DFT results

ordered Hf₀.₅Zr₀.₅O₂ in Pc, lanthanum-tantalum pair (La_Hf–Ta_Hf), ordered arrangement of the alloy atoms
functional: HSE06
remark: the host may rearrange around La_Hf–Ta_Hf(+2); shallow levels aren't counted
highest stable charge state: 2 e